Calculated properties

Ba3MgRu2O9 (P63/mmc), (0001) surface, slab: large / RPBE / RPBE-calculated hydrogen adsorption energy ΔE_H*: -0.70 eV / DFT-RPBE CH3 adsorption energy: 0.63 eV / RPBE adsorption energy difference ΔE_H − ΔE_CH3: -1.33 eV